Calculated properties

r2SCAN meta-GGA run on Cu₂LaCaGe₄ (Amm2, orthorhombic) finished: mean Bader atomic volume of calcium = 14.2 Å³, mean Bader atomic volume of lanthanum = 22.1 Å³, mean Bader atomic volume of copper = 15.3 Å³, mean Bader atomic volume of germanium = 22.6 Å³